With PBEsol+DMFT, we obtain for BC3V6 (R3) an electronic heat capacity coefficient γ of 17.23 mJ/(mol K²).
Calculations on GaLaNi2 (P63/mmc) with PBEsol+DMFT yield an electronic heat capacity coefficient γ of 9.816 mJ/(mol K²).